First-principles data

Formula, Symmetry, Method, Bulk modulus [GPa], expt.
MnSiO3, "R-3, No. 148", PET-OMat-S (machine-learned potential), 180, MnSiO3 (clinopyroxene P21/c): bulk modulus 102 GPa
GeSi2P4, "P-42m, No. 111", r2SCAN, 73, -
La3YIn, "Cmcm, No. 63", r2SCAN, 35, -
ordered Ba0.5Sr0.5In0.5Ga0.5, "Amm2, No. 38", r2SCAN, 26, -